Calculated properties

NdOCl (space group P4/nmm, #129), F replacing O; r²SCAN with HSE06 band edges; emission linewidth at 300 K for hole capture by the 0 charge state: 0.50 eV
La2YRhO6 (space group P21/c), Rh on Y's site; r²SCAN with HSE06 band edges (remark: further charges may be stable); emission linewidth at 300 K for hole capture by the -1 charge state: 0.48 eV